Simulation summary

In₄Ga₂Bi (Cmmm, #65) | r2SCAN (remark: elastically unstable) | stiffness coefficient c11 61.4 GPa | stiffness coefficient c12 39.1 GPa | stiffness coefficient c13 28.8 GPa | stiffness coefficient c22 67.8 GPa | stiffness coefficient c23 34.4 GPa | stiffness coefficient c33 53.3 GPa
Sc₂PdCu₂ (I4/mmm, #139) | r2SCAN | stiffness coefficient c11 156 GPa | stiffness coefficient c12 103 GPa | stiffness coefficient c13 86.7 GPa | stiffness coefficient c33 176 GPa | stiffness coefficient c44 46.8 GPa | stiffness coefficient c66 68.7 GPa
VFe2Pt2 (C2/m) | r2SCAN | stiffness coefficient c44 112 GPa | stiffness coefficient c55 63.9 GPa | stiffness coefficient c66 127 GPa | stiffness coefficient c15 26.7 GPa | stiffness coefficient c25 -27.9 GPa | stiffness coefficient c35 -13.3 GPa
HgCd₄S₅ (R3m, #160) | r2SCAN+rVV10 | stiffness coefficient c11 89.5 GPa | stiffness coefficient c12 52.5 GPa | stiffness coefficient c13 46.9 GPa | stiffness coefficient c33 94.1 GPa | stiffness coefficient c44 13.2 GPa | stiffness coefficient c14 -7.3 GPa
Ag₂MnFe₂(PO₄)₃ (C2/c, #15) | r2SCAN+U | stiffness coefficient c46 0.2 GPa
Y₂Au₃Ga₂ (C2/m, #12) | r2SCAN | stiffness coefficient c44 57.0 GPa | stiffness coefficient c55 40.6 GPa | stiffness coefficient c66 54.2 GPa | stiffness coefficient c15 1.7 GPa | stiffness coefficient c25 -6.2 GPa | stiffness coefficient c35 6.6 GPa
Na₁₇Ba₁₄CaN₆ (P-1, #2) | r2SCAN | stiffness coefficient c11 15.6 GPa | stiffness coefficient c12 6.0 GPa | stiffness coefficient c13 5.6 GPa | stiffness coefficient c22 14.2 GPa | stiffness coefficient c23 5.3 GPa | stiffness coefficient c33 15.1 GPa
Sc₆BiAs₂S₃ (C2/m, #12) | r2SCAN | stiffness coefficient c46 -10.2 GPa
YMg₂Si₂ (P4/mmm, #123) | r2SCAN | stiffness coefficient c11 138 GPa | stiffness coefficient c12 43.5 GPa | stiffness coefficient c13 28.7 GPa | stiffness coefficient c33 194 GPa | stiffness coefficient c44 35.8 GPa | stiffness coefficient c66 54.6 GPa
Ni₄Si (I4/m, #87) | r2SCAN | stiffness coefficient c16 -54.2 GPa
Cu₂In₃ (P-3m1, #164) | r2SCAN | stiffness coefficient c11 97.2 GPa | stiffness coefficient c12 72.3 GPa | stiffness coefficient c13 57.5 GPa | stiffness coefficient c33 112 GPa | stiffness coefficient c44 12.8 GPa | stiffness coefficient c14 -13.1 GPa
HfZrAg₆ (Pmm2, #25) | r2SCAN | stiffness coefficient c44 39.7 GPa | stiffness coefficient c55 29.8 GPa | stiffness coefficient c66 29.0 GPa
SrCuScS3 (Cmcm) | r2SCAN | stiffness coefficient c44 11.2 GPa | stiffness coefficient c55 41.7 GPa | stiffness coefficient c66 51.6 GPa
Sr₂RhSn₂ (C2/m, #12) | r2SCAN | stiffness coefficient c44 24.1 GPa | stiffness coefficient c55 23.9 GPa | stiffness coefficient c66 17.0 GPa | stiffness coefficient c15 -0.1 GPa | stiffness coefficient c25 6.7 GPa | stiffness coefficient c35 -5.2 GPa
MnRuSe₂ (P-4m2, #115) | r2SCAN+rVV10 | stiffness coefficient c11 91.6 GPa | stiffness coefficient c12 41.7 GPa | stiffness coefficient c13 16.9 GPa | stiffness coefficient c33 38.2 GPa | stiffness coefficient c44 15.6 GPa | stiffness coefficient c66 61.9 GPa
LaMn₆Al₆ (Imm2, #44) | r2SCAN | stiffness coefficient c11 218 GPa | stiffness coefficient c12 18.8 GPa | stiffness coefficient c13 27.6 GPa | stiffness coefficient c22 199 GPa | stiffness coefficient c23 38.6 GPa | stiffness coefficient c33 141 GPa
C₇H₇N₂O₈Pr (P-1, #2) | r2SCAN+rVV10 | stiffness coefficient c24 2.8 GPa | stiffness coefficient c25 10.6 GPa | stiffness coefficient c26 -8.3 GPa | stiffness coefficient c34 -3.5 GPa | stiffness coefficient c35 5.9 GPa | stiffness coefficient c36 -4.5 GPa
YPdAu (I4mm) | r2SCAN | stiffness coefficient c11 135 GPa | stiffness coefficient c12 89.8 GPa | stiffness coefficient c13 84.5 GPa | stiffness coefficient c33 196 GPa | stiffness coefficient c44 29.5 GPa | stiffness coefficient c66 63.7 GPa
Mg₁₄AgIn (P4/mmm, #123) | r2SCAN | stiffness coefficient c11 70.0 GPa | stiffness coefficient c12 18.3 GPa | stiffness coefficient c13 41.2 GPa | stiffness coefficient c33 45.1 GPa | stiffness coefficient c44 30.9 GPa | stiffness coefficient c66 18.7 GPa
Ti₄Ta₂NbMo₂ (P-1, #2) | r2SCAN | stiffness coefficient c45 3.8 GPa | stiffness coefficient c46 7.1 GPa | stiffness coefficient c56 2.7 GPa
La₃NiSiS₇ (P1, #1) | r2SCAN | stiffness coefficient c11 100 GPa | stiffness coefficient c12 45.8 GPa | stiffness coefficient c13 46.0 GPa | stiffness coefficient c22 111 GPa | stiffness coefficient c23 43.7 GPa | stiffness coefficient c33 112 GPa
RbO₃ (P2₁/c, #14) | r2SCAN | stiffness coefficient c11 29.0 GPa | stiffness coefficient c12 12.3 GPa | stiffness coefficient c13 14.1 GPa | stiffness coefficient c22 26.0 GPa | stiffness coefficient c23 14.3 GPa | stiffness coefficient c33 46.9 GPa
Co2FeGa (P4/mmm) | r2SCAN | stiffness coefficient c11 360 GPa | stiffness coefficient c12 81.9 GPa | stiffness coefficient c13 159 GPa | stiffness coefficient c33 258 GPa | stiffness coefficient c44 151 GPa | stiffness coefficient c66 64.0 GPa
CoPt₆In (P4/mmm, #123) | r2SCAN | stiffness coefficient c11 298 GPa | stiffness coefficient c12 200 GPa | stiffness coefficient c13 192 GPa | stiffness coefficient c33 295 GPa | stiffness coefficient c44 85.5 GPa | stiffness coefficient c66 93.8 GPa